Computed values

With r²SCAN, we obtain for monoclinic IrNi3Zn (P21/c) a shortest Ni–Ir distance of 2.49 angstrom and a shortest Ni–Zn distance of 2.51 angstrom.